HSE gives P at the S position in zinc-blende CdS in F-43m a spectral width of the emission at T = 300 K (e⁻ capture, initial q = 0) of 0.36 eV.